DFT results

Formula, Functional, Remark, Harmonic phonon specific heat at 500 K [kJ/(kg K)], Harmonic phonon specific heat at 600 K [kJ/(kg K)]
amorphous Hf59Si23Y18 oxynitride with 24% N, r²SCAN+rVV10, a learned potential made the glass, 0.381, 0.396